First-principles data

formula & symmetry & functional & remark & result \\
\hline
LaAgIn3 & I4mm & PET-OMAD-S (machine-learned potential) & - & G_Hill 20.34 GPa; aggregate Young's modulus Y (VRH) 54.96 GPa; second-order elastic constant C11 77.68 GPa; second-order elastic constant C12 53.81 GPa; second-order elastic constant C13 48.67 GPa; second-order elastic constant C33 98.38 GPa \\
BaCu2Se2 & Fddd & r2SCAN meta-GGA & - & second-order elastic constant C44 19.5 GPa; second-order elastic constant C55 10.7 GPa; second-order elastic constant C66 38.2 GPa \\
ZnBeS2 & Cm & r2SCAN shifted to the HSE06 gap & - & direct absorption edge (α = 1 μm⁻¹) 4.67 eV; theoretical excess of the optical onset over the energy gap 0.59 eV; direct absorption edge (α = 10 μm⁻¹) 5.25 eV; linear absorption coefficient (direct transitions, 589 nm) 0.00 per μm; ideal solar conversion efficiency of a 0.5 micron thick PV cell without phonon-assisted absorption 0.0 % \\
FrAgF6 & R-3m & r2SCAN+SOC & - & spin splitting ΔEVB 0.00 meV; spin-splitting parameter α of the valence band 0.00 eV Å; spin splitting ΔCB 0.00 meV; spin-splitting coefficient αCB 0.00 eV Å \\
Tb2MnSe4 & Pnma & r2SCAN meta-GGA & 4f levels left out & theoretical bandgap 2.0 eV \\
Ni5Al3 & Pbam & r2SCAN meta-GGA & - & free-carrier plasma energy without interband screening 3.26 eV; lowest bare plasma energy over all polarisations 2.93 eV; energy of the lowest plasmon mode 18.91 eV; −ε1/ε2 at 633 nm 0.36; solar absorptance αs (opaque) 38 %; T_vis of a 10 nm film 29 % \\
Y3Mg3Ir2Zn & P-62m & r2SCAN meta-GGA & - & real part of the dielectric constant at a wavelength of 633 nm -7.6; dielectric loss factor ε″ at 633 nm wavelength 20 \\
VRu3P2 & Pmc21 & r2SCAN meta-GGA & - & logarithmic volume derivative of the magnetic moment 3.00; bulk modulus B 238 GPa \\
interface of InAlP (25% In) with InAlP (37.5% In) (substrate: GaP0.75Sb0.25(001)) & - & HSE06+SOC & - & conduction band offset (In0.375Al0.625P relative to In0.25Al0.75P) 0.106 eV; valence band offset (In0.25Al0.75P relative to In0.375Al0.625P) -0.049 eV; theoretical band gap of In0.25Al0.75P 2.137 eV; theoretical band gap of In0.375Al0.625P 2.194 eV \\
YSnGe2 & P4/mmm & r2SCAN meta-GGA & - & free-carrier plasma energy without interband screening 7.60 eV; lowest bare plasma energy over all polarisations 7.18 eV; energy of the lowest plasmon mode 15.27 eV; −ε1/ε2 at 633 nm 0.79; solar absorptance αs (opaque) 23 %; T_vis of a 10 nm film 17 % \\
Mg3Ni2Si & Fd-3m & r2SCAN meta-GGA & - & L* value 83; redness (a*) 1; CIE 1976 b* coordinate 3; chroma C* 3 \\
Mg(BF4)2 & C2/m & r2SCAN+rVV10 & - & formation energy per atom -3.3 eV atom⁻¹ \\